When MgO ([001] axis strained uniaxially by -1.6%) is calculated with DFT (PBE), the electron band mass is 0.35 mₑ.
Experiment gives unstrained OZn (P63mc) an electron mass of 0.27 m_e (mean value). We ran r2SCAN meta-GGA on OZn (+3.6% (0001) biaxial strain, out-of-plane dimension fixed) and found that its electron band mass is 0.18 mₑ.
When ordered Cd<sub>0.5</sub>Zn<sub>0.5</sub>Se [#115] is calculated with DFT (PBE), the electron band mass is 0.08 mₑ.
We ran WC on BeS<sub>2</sub>Zn [#156] ([0001] axis strained uniaxially by +1%) and found that its electron band mass is 0.47 mₑ.
We ran TPSS on AlGa<sub>2</sub>N<sub>3</sub> [#156] and found that its electron band mass is 0.19 mₑ.
When Na2O [Fm-3m] (at 15 GPa) is calculated with mBJ, the electron band mass is 0.55 mₑ.
When GaAlN2 [R3m] is calculated with DFT (PBE), the electron band mass is 0.22 mₑ.
We ran DFT (PBE) on ordered Sc<sub>0.5</sub>In<sub>0.5</sub>N [#156] and found that its electron band mass is 0.21 mₑ.
We ran AM05 on AgO<sub>2</sub>Sc [#194] and found that its electron band mass is 0.57 mₑ.
When O3-NaO<sub>2</sub>Rh (-1.5% equibiaxial strain in (0001)) is calculated with revPBE, the electron band mass is 0.86 mₑ.
When ordered Mg<sub>0.5</sub>Zn<sub>0.5</sub>Se [#160] is calculated with DFT (PBEsol), the electron band mass is 0.12 mₑ.
Measurements on unstrained InP (F-43m) find an electron mass of 0.077 m_e (at Γ). We ran PBE+D3 on InP ([001] axis strained uniaxially by -2.25%) and found that its electron band mass is 0.05 mₑ.
When berndtite (S<sub>2</sub>Sn) [#164] (-3% (0001) biaxial strain, out-of-plane dimension fixed) is calculated with r2SCAN+D3(BJ), the electron band mass is 0.40 mₑ.
We ran r2SCAN meta-GGA on ordered Hg<sub>0.125</sub>Zn<sub>0.875</sub>Se<sub>0.125</sub>Te<sub>0.875</sub> [#6] ([001] axis strained uniaxially by -1%) and found that its electron band mass is 0.14 mₑ.
When Br<sub>2</sub>Ge<sub>2</sub>Se [#31] is calculated with r2SCAN+rVV10, the electron band mass is 0.56 mₑ.
We ran TASK on Ga3P2Sb [I-4m2] and found that its electron band mass is 0.21 mₑ.